Computed values

Task: estimate the rVV10 result for C5FeO5 (C2/c).
Answer: volume of the unit cell (44 atoms) 666.7 Å³ and volume per atom 15.15 Å³